Mg2Hg2SeTe3 (Pmm2, no. 25) was studied in DFT (PBE), where its unit cell volume equals 270.1 Å³, its number of formula units Z equals 1 and its volume per atom equals 33.76 Å³. Within WC, Ca4Cl5F3 (P-43m) is found to have a unit cell volume of 246.3 Å³ and a number of atoms in the cell of 12. Within DFT (PBEsol), Mo3Co3Al2 intermetallic (R32, no. 155) is found to have a unit cell volume (hexagonal axes, Z = 3) of 314.3 Å³. WAlB4 (P6/mmm) was studied in HSE06 hybrid DFT, where its unit cell volume (Z = 1) equals 51.46 Å³. Li2MgPbS4 (lithium magnesium lead sulfide) (I-4, no. 82) was studied in BLYP, where its unit cell volume equals 392.7 Å³ and its number of formula units Z equals 2. Nb2ZrPdSi4 (niobium zirconium palladium silicide) (Pm, no. 6) was studied in DFT (PBEsol), where its unit cell volume equals 125.9 Å³ and its number of formula units Z equals 1. Within r2SCAN meta-GGA, rock-salt NbC (Fm-3m) is found to have a unit cell volume of 90.00 Å³, a number of atoms in the cell of 8 and a volume per atom of 11.25 Å³. MoRu3Si4 (molybdenum ruthenium silicide) (R3, no. 146) was studied in r²SCAN+SOC, where its unit cell volume (hexagonal axes) equals 319.1 Å³ and its number of formula units Z equals 3. Within OFR2, Zn2HfO4 (zinc hafnium oxide) (Cmmm, no. 65) is found to have a unit cell volume of 164.2 Å³, a number of atoms in the cell of 14 and a volume per atom of 11.72 Å³. Ba2SbI (P4/mmm, no. 123) was studied in DFT (PBE), where its unit cell volume (4 atoms) equals 180.6 Å³. Within r2SCAN meta-GGA, Y4Zr3O12 (P-1) is found to have a unit cell volume (Z = 1) of 252.1 Å³. CoNi2Sn3 intermetallic (P-3m1, no. 164) was studied in AM05, where its unit cell volume equals 91.38 Å³ and its number of formula units Z equals 1. Within r²SCAN+U, CoAlCrO4 (Imma) is found to have a unit cell volume (Z = 4) of 278.6 Å³. Within r²SCAN+rVV10, Sc6Se2S3 (C2/m, no. 12) is found to have a unit cell volume of 431.2 Å³ and a number of formula units Z of 2. Within rev-vdW-DF2, Li (Im-3m) is found to have a unit cell volume (2 atoms) of 40.23 Å³. Within MACE-MPA-0+D3(BJ) (machine-learned potential), LiBa2Sr2Bi3O12 (Fmmm, no. 69) is found to have a unit cell volume (80 atoms) of 1212 Å³. Within SevenNet-l3i5 (machine-learned potential), LiCuO (lithium copper oxide) (Cmme, no. 67) is found to have a unit cell volume of 152.5 Å³, a number of atoms in the cell of 12 and a volume per atom of 12.70 Å³. Within optB88-vdW, CaAuAs (calcium gold arsenide) (P-6m2, no. 187) is found to have a unit cell volume (Z = 1) of 69.01 Å³. Within PET-OMAD-S (machine-learned potential), NbW3 intermetallic (Pm-3m, no. 221) is found to have a unit cell volume (Z = 1) of 66.00 Å³. Within r2SCAN meta-GGA, BaY2Se3 (P-3m1) is found to have a unit cell volume (6 atoms) of 163.3 Å³. Within HSEsol, La3Zn3Si2Ge (R32) is found to have a unit cell volume (hexagonal axes, 27 atoms) of 601.1 Å³ and a volume per atom of 22.26 Å³. Within LAK, YInCO (R-3m, no. 166) is found to have a unit cell volume (hexagonal axes) of 387.9 Å³ and a number of atoms in the cell of 24. Al (Fm-3m) was studied in DFT (PBE), where its unit cell volume (4 atoms) equals 66.05 Å³. SnSi7Ge2 (Cm, no. 8) was studied in HSE12, where its unit cell volume equals 435.2 Å³ and its number of formula units Z equals 2. Within r2SCAN meta-GGA, LiSr2NH2 (Pnma, no. 62) is found to have a unit cell volume of 402.0 Å³ and a number of formula units Z of 4. Within TM, LaAuO3 (lanthanum gold oxide) (Ama2, no. 40) is found to have a unit cell volume (Z = 4) of 299.2 Å³. InGaS3 (indium gallium sulfide) (R32, no. 155) was studied in DFT (PBE), where its unit cell volume (hexagonal axes) equals 623.5 Å³ and its number of atoms in the cell equals 30. Within r2SCAN meta-GGA, ThZnPN (R-3m, no. 166) is found to have a unit cell volume (hexagonal axes) of 437.3 Å³ and a number of formula units Z of 6. Ti3In5 intermetallic (Pmmm, no. 47) was studied in r2SCAN meta-GGA, where its unit cell volume equals 160.6 Å³, its number of formula units Z equals 1 and its volume per atom equals 20.07 Å³. BaTi2O4 (barium titanium oxide) (Amm2, no. 38) was studied in r²SCAN+U, where its unit cell volume equals 528.4 Å³, its number of formula units Z equals 6 and its volume per atom equals 12.58 Å³. Within r2SCAN meta-GGA, Ba2OS (R-3m) is found to have a unit cell volume (hexagonal axes) of 319.3 Å³, a number of formula units Z of 3 and a volume per atom of 26.61 Å³. TiNiSi4 (F222) was studied in PET-OMat-S (machine-learned potential), where its unit cell volume equals 319.8 Å³, its number of atoms in the cell equals 24 and its volume per atom equals 13.33 Å³.